VWN2 (space group Imm2, #44)
functional: PBE
unit cell volume: 76.25 Å³
number of atoms in the cell: 8

Ag3In2BiO6 (space group C2/m, #12)
functional: PBE
cell volume (Z = 2): 394.6 Å³

Be4HfO6 (space group I-42m, #121)
functional: r²SCAN
volume of the conventional unit cell (Z = 2): 174.9 Å³

SrRu2O6 (space group P-31m)
functional: r²SCAN
volume of the unit cell: 123.8 Å³
number of atoms in the cell: 9
volume per atom: 13.75 Å³

FrAg3S2 (space group P-3m1, #164)
functional: r²SCAN
unit cell volume (6 atoms): 194.6 Å³

Y3Rh2Sn (space group P4/mmm)
functional: r²SCAN
unit cell volume (6 atoms): 133.1 Å³
volume per atom: 22.18 Å³

germanium-II
functional: r²SCAN
volume of the conventional unit cell (4 atoms): 74.64 Å³
volume per atom: 18.66 Å³

L12 TiIr3 (space group Pm-3m)
functional: BEEF-vdW
cell volume V: 58.56 Å³
number of atoms in the cell: 4

La3YSc2Se3S3 (space group Cm, #8)
functional: BEEF-vdW
cell volume V: 570.7 Å³
number of atoms in the cell: 24

cubic sodium niobate
functional: SevenNet-l3i5+D3(BJ) (machine-learned potential)
volume of the conventional unit cell (5 atoms): 63.50 Å³

GdScS3 (space group Pnma, #62)
functional: r²SCAN
conventional cell volume (20 atoms): 431.2 Å³
volume per atom: 21.56 Å³

Zr2Au (space group I4/mmm, #139)
functional: r²SCAN
unit cell volume: 126.8 Å³
number of formula units Z: 2
volume per atom: 21.14 Å³